compound & symmetry & case & functional & ε$_{∞}$ (isotropic average) & zero-frequency electronic refractive index (directional average) & refractive index difference n$_{e}$ − n$_{o}$ \\
\hline
tetragonal zinc tantalate (ZnTa$_{2}$O$_{6}$) & P4$_{2}$/mnm, No. 136 & +3% axial strain in the [001] direction & r2SCAN+D3(BJ) & 5.157 & 2.271 & 0.092 \\